crystal, symmetry, case, functional, result
SnNi₆Y₁₂, Im3̄, -, DFT-r2SCAN, B_0 60 GPa
gallium vanadate (GaVO₄), P1̄, temperature: 300, Boltzmann equation in r2SCAN, "orientation-averaged phonon thermal conductivity at room temperature from r²SCAN Boltzmann transport calculations 4.28 W/m-K; minimum over directions of the lattice thermal conductivity κ_l at room temperature from r2SCAN Boltzmann transport 3.96 W/m-K; ratio of maximum to minimum directional lattice thermal conductivity at room temperature from the Boltzmann transport equation with the r2SCAN functional 1.20; mean phonon Γ/ω (r2SCAN, 300 K) 2.2 %; relative coherence contribution to the lattice thermal conductivity at room temperature (r2SCAN) 13 %"
tetragonal Cr₅B₃ (001) deposited on tetragonal Bi₂OS₂ (001), -, -, r2SCAN+rVV10, shortest nearest-neighbour distance across the interface 2.34 angstrom
RhW₃B₃, Cmcm, -, DFT-r2SCAN, ε_2^inter(3 eV) 17; ε_2^inter(5 eV) 13
Pd₃Rh₂, R3̄m, -0.8% [11̄00] uniaxial strain, TPSS, density of states within about 0.2 eV of the Fermi energy 1.757 states/eV per atom
TiNiBi₂O₆ (112̄0), R3, "O termination above half a layer of O and O, from the bulk band edges", r2SCAN+U, VBM depth below vacuum 6.2 eV
ZnAuMg₂, Fm3̄m, -, DFT-r2SCAN, "optical dielectric constant (real part, 633 nm) -34; imaginary part of the dielectric function at 633 nm 13"
VNbO₅ (101), Pnma, half a layer of O termination above Nb, DFT-r2SCAN, height of occupied surface states above the valence-band maximum (VBM) 0.41 eV; direction-averaged surface stress (tensile positive) -0.6 N/m